triclinic C24H26N6O4 (P-1, No. 2); r2SCAN+rVV10; cell volume 515.4 Å³; number of formula units Z 1
Co2IrSi6 (P-3m1); r2SCAN meta-GGA; cell volume 120.5 Å³; number of formula units Z 1
cubic Mn4RhAu3Sb4 (P-43m, No. 215); BEEF-vdW; cell volume 265.1 Å³; number of formula units Z 1; volume per atom 22.09 Å³
Y4InGaN2 (P-6m2); r2SCAN meta-GGA; cell volume 164.1 Å³; number of atoms in the cell 8
monoclinic MgZn2O3 (Cm, No. 8); r2SCAN meta-GGA; cell volume (Z = 4) 284.3 Å³
tetragonal Rb2SrSnS4 (I-42m, No. 121); DFT (PBEsol); cell volume (Z = 2) 452.3 Å³
SnZr3STe7 (P3m1); SCAN+rVV10; cell volume 366.7 Å³; number of formula units Z 1
tetragonal SrCuZn (P4/nmm, No. 129); DFT (PBEsol); cell volume 135.5 Å³; number of formula units Z 2; volume per atom 22.59 Å³
CaSiN2 (P41212); r2SCAN meta-GGA; cell volume (Z = 4) 198.1 Å³
triclinic HfNb3In2 (P1, No. 1); MACE-MPA-0 (machine-learned potential); cell volume 239.2 Å³; number of formula units Z 2
orthorhombic Ba2CaS3 (Immm, No. 71); MACE-MPA-0 (machine-learned potential); cell volume 365.3 Å³; number of atoms in the cell 12
ZnO (F-43m); r2SCAN meta-GGA; cell volume (Z = 4) 94.99 Å³; volume per atom 11.87 Å³